crystal	symmetry	system	functional	remark	formation energy [eV]
ScTi₂Ir₉	P4/mmm, #123	neutral Ti-on-Sc antisite, 48-atom simulation cell, with respect to the elemental phases	r2SCAN+rVV10	-	-0.5
LaRu2Si2	I4/mmm	neutral La vacancy, La-rich	DFT (r2SCAN)	-	5.0
Li₂TlAlSe₄	I4̄, #82	neutral vacancy on the Li sublattice (site 1 of 2), 32-atom simulation cell, with respect to the elemental phases	hybrid DFT (HSE06)	doubtful: it includes the strain energy of another functional's geometry	3.8
EuHgSn	P6₃mc, #186	neutral vacancy on the Hg sublattice, at the Hg-rich extreme	DFT (r2SCAN)	-	0.9